DFT results

r²SCAN run on Ca2HfO4 (space group Pbca) finished: Pugh's ductility index (B/G) = 2.03, longitudinal wave velocity = 6.38 km s⁻¹, transverse elastic wave velocity vt = 3.48 km s⁻¹, mean sound velocity vm = 3.88 km s⁻¹, Debye temperature = 482 K, κ_min = 1.3 W/(m·K)
r²SCAN run on Gd2B5 (space group P21/c) finished: interband part of Im ε(ω) at a photon energy of 0.5 eV = 46, interband part of Im ε(ω) at a photon energy of 0.75 eV = 37, interband part of Im ε(ω) at a photon energy of 1 eV = 28, interband part of Im ε(ω) at a photon energy of 1.25 eV = 21, interband part of Im ε(ω) at a photon energy of 1.5 eV = 17, interband part of Im ε(ω) at a photon energy of 2 eV = 15
HSE06 run on Ta-Mo compound TaMo2 (space group P-3m1), point defect V_Ta^{0}, 36-atom supercell, Mo-rich conditions (remark: doubtful: it includes the strain energy of another functional's geometry) finished: E_form = 4.71 eV
r²SCAN run on Sr12Ag5In (space group Immm) finished: 4d orbital population per Ag atom (occupied states) = 9.9, centroid of the occupied Ag 4d PDOS (EF = 0) = -4.99 eV, 5s orbital population per In atom (occupied states) = 1.7, centroid of the occupied In 5s PDOS (EF = 0) = -4.83 eV, 5p orbital population per In atom (occupied states) = 3.8, centroid of the occupied In 5p PDOS (EF = 0) = -0.81 eV